crystal, space group, theory, remark, longitudinal sound velocity vL [km s⁻¹], minimum lattice thermal conductivity [W/m-K]
Cu2AlSnSe4, #121, r2SCAN meta-GGA, "metallic, and in good metals electrons carry most of the heat", 3.84, 0.46